{"compound": "K2MnSnI6", "space_group": "R-3", "method": "r²SCAN+U+rVV10", "E_f [eV/atom]": -1.04}
{"compound": "C₄H₈N₃O₄As", "space_group": "P1", "system": "external pressure of 2 GPa", "method": "DSH", "calculated min. direct gap [eV]": 6.232}